Simulation summary

We ran PBEsol on the tetragonal Co₂CaSi₂(116) surface [I4/mmm] (treated as non-magnetic) and found that its work function is 3.8 eV.